Simulation summary

Task: estimate the r2SCAN with HSE06 band edges result for O vacancy in La2TiO5 [Pnma] (site 4c at 0.26 0.25 0.38, in the growth that favours it most) (remark: further charges may be stable).
Answer: E_form at the VBM (q = +2) -7.50 eV, E_form at the VBM (q = +1) -3.46 eV and E_form at the VBM (q = 0) 0.59 eV

Task: estimate the r2SCAN with HSE06 band edges result for interstitial H in Ba3Ir(CN)3 [P63/m] (in the growth that favours it most).
Answer: E_form at the VBM (q = -1) 1.41 eV

Q: What does r2SCAN with HSE06 band edges give for an oxygen dopant on an arsenic site (OAs) in Ca3Cu2Zn2As4 [P-3m1] (2d position, fractional coordinates 1/3, 2/3, 0.39, growth conditions that best promote this defect) (remark: further charges may be stable)?
A: The E_form at the VBM (q = 0) is 2.49 eV and the E_form at the VBM (q = -1) is 2.50 eV.

Task: estimate the r2SCAN with HSE06 band edges result for an antimony dopant on a germanium site (SbGe) in Ge7Si25 [P1] (under growth conditions most conducive to the defect, on the 1a site at (1.0, 0.99, 0.25)).
Answer: E_form at the VBM (q = +1) 0.17 eV and E_form at the VBM (q = 0) 1.21 eV

Q: What does r2SCAN with HSE06 band edges give for interstitial oxygen (O_i) in SnGe3O8 [Immm] (in the growth environment that most promotes this defect)?
A: The E_form at the VBM (q = +2) is 3.65 eV, the E_form at the VBM (q = +1) is 3.22 eV, the E_form at the VBM (q = 0) is 4.23 eV, the E_form at the VBM (q = -1) is 7.66 eV and the E_form at the VBM (q = -2) is 10.67 eV.

Task: estimate the r2SCAN+rVV10 with HSE06 band edges result for interstitial sulfur (S_i) in Ag3TaS4 [P-43m] (in the growth environment that most promotes this defect) (remark: further charges may be stable).
Answer: E_form at the VBM (q = 0) 1.42 eV, E_form at the VBM (q = -1) 3.75 eV and E_form at the VBM (q = -2) 6.20 eV

Q: What does r2SCAN with HSE06 band edges give for a fluorine dopant on an oxygen site (FO) in wurtzite zinc oxide [P63mc] (in the growth environment that most promotes this defect) (remark: further charges may be stable)?
A: The E_form at the VBM (q = +1) is -2.04 eV and the E_form at the VBM (q = 0) is 0.45 eV.

Q: What does r2SCAN+rVV10 with HSE06 band edges give for interstitial Mg in Mg4Se3S [Pmn21] (in the growth that favours it most) (remark: further charges may be stable)?
A: The E_form at the VBM (q = +2) is -3.66 eV.

Q: What does r2SCAN+rVV10 with HSE06 band edges give for a selenium-on-sulfur antisite (SeS) in Mg2Ga2SeS4 [P-3m1] (2d position, fractional coordinates 1/3, 2/3, 0.4, growth conditions that best promote this defect)?
A: The E_form at the VBM (q = 0) is -0.09 eV.

Task: estimate the r2SCAN with HSE06 band edges result for a tin dopant on an indium site (SnIn) in perovskite lanthanum indate (in the growth environment that most promotes this defect) (remark: further charges may be stable).
Answer: E_form at the VBM (q = +1) -2.80 eV and E_form at the VBM (q = -1) 5.85 eV

Q: What does r2SCAN with HSE06 band edges give for a samarium dopant on a zirconium site (SmZr) in monoclinic zirconia [P21/c] (in the growth environment that most promotes this defect)?
A: The E_form at the VBM (q = +1) is 1.84 eV, the E_form at the VBM (q = 0) is 2.25 eV and the E_form at the VBM (q = -1) is 3.01 eV.

Task: estimate the r2SCAN+rVV10 with HSE06 band edges result for P on Se's site in GaSe [C2/m] (site 4i at 0.34 0 0.32, in the growth that favours it most).
Answer: E_form at the VBM (q = +1) 1.72 eV, E_form at the VBM (q = 0) 1.32 eV and E_form at the VBM (q = -1) 1.80 eV